Formula & Space group & Functional & Result \\
\hline
MnSrCl$_4$ & P2/m, monoclinic & rev-vdW-DF2 & volume of the unit cell (Z = 1) 160.1 Å³; volume per atom 26.68 Å³ \\
GeSb & P63/mmc & GGA-PBE & unit-cell volume (Z = 2) 99.72 Å³ \\
ZrGeW$_2$Si$_2$ & Amm2, orthorhombic & r²SCAN & conventional cell volume 187.4 Å³; number of formula units Z 2 \\
Ta2CSi & R-3m & PET-MAD-S 1.6 (machine-learned potential) & volume of the unit cell (hexagonal axes, Z = 3) 164.8 Å³ \\
Al$_2$PAs & Pmc2$_1$, orthorhombic & GGA-PBEsol & conventional cell volume 173.6 Å³; number of formula units Z 2 \\
Sc$_4$LaP$_4$As & Imm2, orthorhombic & HSE & unit cell volume (20 atoms) 417.7 Å³ \\
CrFeBa$_2$O$_5$ & Cm, monoclinic & r2SCAN+U & unit cell volume (72 atoms) 1126 Å³ \\
Al$_3$Ga$_2$InAsP$_5$ & Cm, monoclinic & GFN1-xTB (tight binding) & cell volume 538.8 Å³; number of atoms in the cell 24 \\